Calculated properties

## HgGe2Br4 in Cm, No. 8
r2SCAN+rVV10 results
cell volume: 445.2 Å³
number of formula units Z: 2

## Ta2Os2Ga in R-3m
r2SCAN results
unit cell volume (hexagonal axes): 465.0 Å³
number of formula units Z: 6
volume per atom: 15.50 Å³

## Lu2Hf4C3N3 in P2/m, No. 10
SevenNet-l3i5 (machine-learned potential) results
unit cell volume: 153.0 Å³
number of atoms in the cell: 12

## zinc scandium tin nitride (ZnSc2SnN4) in I-4, No. 82
LDA results
cell volume: 214.8 Å³
number of formula units Z: 2

## scandium zirconium germanide (ScZrGe4) in F-43m, No. 216
r2SCAN-L results
unit cell volume: 451.3 Å³
number of formula units Z: 4
volume per atom: 18.81 Å³

## intermetallic PtCuBe4 in R3m, No. 160
r2SCAN results
cell volume V (hexagonal axes, Z = 3): 175.0 Å³

## Cd4P2I3 in Pbca, No. 61
HSEsol results
volume of the conventional unit cell: 2040 Å³
number of formula units Z: 8

## intermetallic PdIn in R-3m, No. 166
WC results
volume of the unit cell (hexagonal axes, 6 atoms): 105.3 Å³

## L12 Cu3Au
RPBE results
unit cell volume (Z = 1): 55.84 Å³

## CuInSSe in Pmm2, No. 25
r2SCAN results
unit cell volume (Z = 1): 91.53 Å³
volume per atom: 22.88 Å³

## potassium copper antimonide (K2CuSb) in Cmcm, No. 63
HSEsol results
volume of the unit cell (Z = 4): 508.6 Å³

## IrCoCuAl in F-43m
r2SCAN results
unit-cell volume: 201.7 Å³
number of formula units Z: 4

## UTc2Sn in Fm-3m
r2SCAN results
cell volume V (Z = 4): 291.0 Å³

## CsNa2BO3 in Pmmn, No. 59
PBE results
volume of the unit cell (Z = 2): 210.5 Å³

## ZrAuIn2 in P4/mmm
MACE-MPA-0 (machine-learned potential) results
volume of the conventional unit cell: 84.11 Å³
number of atoms in the cell: 4
volume per atom: 21.03 Å³

## CuAu-I-type MnNi
PBE results
unit cell volume (2 atoms): 23.40 Å³

## intermetallic Fe4RhCo3 in P4/mmm, No. 123
r2SCAN results
cell volume (Z = 1): 95.94 Å³

## Nb2N (niobium subnitride) in R-3m, No. 166
TPSS results
unit cell volume (hexagonal axes, Z = 3): 124.5 Å³

## scandium indium gallium oxide (ScInGa2O6) in P-3m1, No. 164
SevenNet-l3i5 (machine-learned potential) results
unit cell volume: 116.4 Å³
number of atoms in the cell: 10

## CoO2H in Pnnm
r2SCAN results
volume of the unit cell (8 atoms): 54.16 Å³

## calcium zinc oxide (Ca2Zn3O5) in Immm, No. 71
CHGNet 0.3.0 (machine-learned potential) results
conventional cell volume: 245.0 Å³
number of formula units Z: 2
volume per atom: 12.25 Å³

## P (elemental phosphorus) in P42/mnm, No. 136
vdW-DF3-opt2 results
unit cell volume: 71.78 Å³
number of atoms in the cell: 4

## calcium lead tin oxide (Ca2PbSnO6) in P21/c, No. 14
MACE-MPA-0 (machine-learned potential) results
conventional cell volume (20 atoms): 270.2 Å³
volume per atom: 13.51 Å³

## rock salt calcium monoselenide
PET-MAD-S 1.6 (machine-learned potential) results
volume of the unit cell (8 atoms): 210.0 Å³

## gamma-TaNO
PBE results
unit-cell volume: 329.5 Å³
number of atoms in the cell: 24

## intermetallic NbCd3 in Pm-3m, No. 221
mBEEF results
cell volume (4 atoms): 77.56 Å³

## K3SbI in C2/m
r2SCAN+rVV10 results
conventional cell volume: 875.8 Å³
number of formula units Z: 4
volume per atom: 43.79 Å³

## intermetallic NbFe2Co4Al in P4/mmm, No. 123
r2SCAN results
cell volume: 98.48 Å³
number of atoms in the cell: 8

## cesium gold iodide (Cs5AuI4) in I4/mmm, No. 139
r2SCAN results
volume of the unit cell (20 atoms): 1145 Å³

## hafnium telluride (HfTe) in P-6m2, No. 187
r2SCAN results
unit cell volume (2 atoms): 46.88 Å³

## CuPt-ordered GaAlAs2
GFN1-xTB (tight binding) results
unit cell volume (hexagonal axes): 273.9 Å³
number of formula units Z: 3
volume per atom: 22.82 Å³

## cesium lithium scandium iodide (Cs2LiScI6) in Fm-3m, No. 225
r2SCAN results
volume of the conventional unit cell: 1641 Å³
number of atoms in the cell: 40
volume per atom: 41.03 Å³